tetragonal ordered Hf0.75Zr0.25Fe (space group P4/mmm, tetragonal)
functional: MACE-MPA-0 (machine-learned potential)
unit cell volume: 124.3 Å³
number of atoms in the cell: 8

MgAl2SnO6 (space group R32)
functional: LDA
unit cell volume (hexagonal axes): 278.3 Å³
number of atoms in the cell: 30

trigonal Zr3Sr2BaO9 (space group P-3m1, trigonal)
functional: r2SCAN
cell volume V (15 atoms): 217.1 Å³

tetragonal MoNb3C4 (space group I4/mmm, tetragonal)
functional: PET-MAD-S 1.6 (machine-learned potential)
cell volume (Z = 2): 177.6 Å³
volume per atom: 11.10 Å³

tetragonal InZnTiHf (space group P4mm, tetragonal)
functional: PBEsol
cell volume V (4 atoms): 71.42 Å³

wurtzite ZnTe (space group P63mc)
functional: AM05
unit-cell volume (Z = 2): 117.2 Å³
volume per atom: 29.30 Å³

MgHg2Be2Se5 (space group I-4m2)
functional: PET-OMAD-S (machine-learned potential)
cell volume V: 459.4 Å³
number of atoms in the cell: 20
volume per atom: 22.97 Å³

orthorhombic NbTi3C3N (space group Amm2, orthorhombic)
functional: AM05
volume of the conventional unit cell (16 atoms): 161.3 Å³